With r²SCAN, we obtain for La2HfSe5 [Pnma, No. 62] a c-axis hole effective mass of 0.34 mₑ, a b-axis hole effective mass of 0.51 mₑ and a m_h* (∥ a) of 1.2 mₑ. Calculations on (N2H6)(AsF3)F2 [Ama2, No. 40] with r2SCAN+rVV10 yield a b-axis hole effective mass of 3.1 mₑ and a c-axis hole effective mass of 3.4 mₑ. With r²SCAN, we obtain for NaGeAsO5 [C2/c, No. 15] a hole effective mass at 7° from the normal to the ab plane of 1.5 mₑ, a b-axis hole effective mass of 5.8 mₑ and a hole effective mass m_h* at 7° from [100] of 7.6 mₑ. Calculations on C9H15NO7S [P1, No. 1] with r2SCAN+rVV10 yield an effective hole mass along a direction tilted 11° from the c axis of 5.1 mₑ, a hole effective mass at 17° from the normal to the ac plane of 16 mₑ and a hole effective mass m_h* at 15° from [100] of 30 mₑ. Calculations on Ba3Cu2Fe2O5Se2 [I4/mmm] with r²SCAN yield a hole eff. mass (ab plane) of 0.69 mₑ. With r²SCAN, we obtain for RbClO2 [Cmcm, No. 63] a m_h* (∥ a) of 1.8 mₑ, a b-axis hole effective mass of 2.2 mₑ and a c-axis hole effective mass of 2.8 mₑ. Calculations on Cr5Al [Cmmm, No. 65] with r²SCAN yield a c-axis hole effective mass of 0.30 mₑ, a m_h* (∥ a) of 0.31 mₑ and a b-axis hole effective mass of 0.78 mₑ. With r²SCAN, we obtain for NaGd2OsO6 [P21/c] a b-axis hole effective mass of 2.8 mₑ and a hole mass 21° off the bc-plane normal of 3.6 mₑ. With r2SCAN+rVV10, we obtain for C9H3FMn2O6 [C2/c, No. 15] a b-axis hole effective mass of 3.6 mₑ, a hole effective mass at 19° from the normal to the ab plane of 6.9 mₑ and a hole effective mass m_h* at 19° from [100] of 26 mₑ. With r2SCAN+U, we obtain for YBiCr2O8 [F222, No. 22] a m_h* (∥ a) of 1.7 mₑ, a c-axis hole effective mass of 4.2 mₑ and a b-axis hole effective mass of 5.2 mₑ. With r²SCAN, we obtain for Cu4OF6 [P1, No. 1] a hole effective mass at 9° from the normal to the ac plane of 11 mₑ, an effective mass of holes at an angle of 19° to [10−1] of 20 mₑ and a hole mass 20° off the bc-plane normal of 30 mₑ. Calculations on Pr(OH)2Cl [P21/m] with r²SCAN yield a b-axis hole effective mass of 1.1 mₑ, a hole effective mass at 12° from the normal to the ab plane of 1.9 mₑ and a hole effective mass m_h* at 12° from [100] of 2.7 mₑ. Calculations on AcBrF2 [Cmcm, No. 63] with r²SCAN yield a c-axis hole effective mass of 0.84 mₑ, a b-axis hole effective mass of 20 mₑ and a m_h* (∥ a) of 20 mₑ. With r2SCAN+rVV10, we obtain for Rb2GeOSeS [C2/m, No. 12] a b-axis hole effective mass of 2.0 mₑ, an effective hole mass along a direction tilted 18° from the c axis of 4.1 mₑ and a hole mass 18° off the bc-plane normal of 9.2 mₑ. With r2SCAN+rVV10, we obtain for C10H17Cl5ORuS2 [P-1, No. 2] a b-axis hole effective mass of 6.5 mₑ. Calculations on Dy5Tc2O12 [C2/m] with r²SCAN yield a hole effective mass m_h* at 2° from [100] of 2.2 mₑ, a b-axis hole effective mass of 9.0 mₑ and a hole effective mass at 2° from the normal to the ab plane of 10 mₑ. With r2SCAN+rVV10, we obtain for La5AuSe8 [I-4] a hole eff. mass (ab plane) of 0.67 mₑ and a c-axis hole effective mass of 27 mₑ. Calculations on NaPd(SO4)2 [C2/m] with r²SCAN yield a b-axis hole effective mass of 3.4 mₑ and a m_h* (∥ a) of 6.5 mₑ. Calculations on CsRbHfCl6 [P-31c] with r2SCAN+rVV10 yield a hole eff. mass (ab plane) of 10 mₑ and a c-axis hole effective mass of 2.8 mₑ. With r2SCAN+rVV10, we obtain for Fr2HgCl4 [I4/mmm] a hole eff. mass (ab plane) of 0.40 mₑ. With r2SCAN+rVV10, we obtain for C13H9CoN5O5 [C2/c] a c-axis hole effective mass of 16 mₑ. With r²SCAN, we obtain for KNa5H6 [C2/m, No. 12] an effective hole mass along a direction tilted 16° from the c axis of 2.1 mₑ, a hole mass 16° off the bc-plane normal of 2.8 mₑ and a b-axis hole effective mass of 3.5 mₑ. With r2SCAN+rVV10, we obtain for SrAuSbTe3 [P21/m, No. 11] a b-axis hole effective mass of 0.27 mₑ, a m_h* (∥ a) of 2.7 mₑ and a hole effective mass perpendicular to the ab plane of 24 mₑ. Calculations on Na2LaHoTe4 [P2/m] with r2SCAN+rVV10 yield a hole effective mass m_h* at 2° from [100] of 0.59 mₑ, a b-axis hole effective mass of 0.67 mₑ and a hole effective mass at 2° from the normal to the ab plane of 1.6 mₑ. With r2SCAN+U, we obtain for FeIn2O4 [I41/amd, No. 141] a hole eff. mass (ab plane) of 4.0 mₑ and a c-axis hole effective mass of 7.2 mₑ. Calculations on CuMgCl4 [P21/c, No. 14] with r2SCAN+rVV10 yield a b-axis hole effective mass of 1.4 mₑ and a hole effective mass m_h* at 5° from [100] of 8.0 mₑ. Calculations on KTaVO5 [C2/c, No. 15] with r2SCAN+U yield a hole mass 13° off the bc-plane normal of 3.1 mₑ and an effective hole mass along a direction tilted 13° from the c axis of 11 mₑ. With r2SCAN+rVV10, we obtain for TlAgCu2Br4 [I222] a b-axis hole effective mass of 0.88 mₑ, a m_h* (∥ a) of 1.5 mₑ and a c-axis hole effective mass of 2.3 mₑ. Calculations on Ba3MgRhO6 [R-3c, No. 167] with r²SCAN yield a hole eff. mass (ab plane) of 5.3 mₑ and a c-axis hole effective mass of 1.8 mₑ. With r2SCAN+rVV10, we obtain for C4H8Cd3N6O10S2 [P21/c, No. 14] a b-axis hole effective mass of 11 mₑ, a c-axis hole effective mass of 11 mₑ and a m_h* normal to the bc plane of 44 mₑ. With r²SCAN, we obtain for Ag2MgF4 [I4/mmm, No. 139] a hole eff. mass (ab plane) of 5.0 mₑ and a c-axis hole effective mass of 28 mₑ. Calculations on CsSnVBr6 [P312, No. 149] with r2SCAN+U+rVV10 yield a hole eff. mass (ab plane) of 7.3 mₑ.